DFT-PBEsol run on AuAlGa (space group #216), 1 + 1 superlattice (remark: doubtful) finished: room-temperature resistivity = 7.3 micro-ohm cm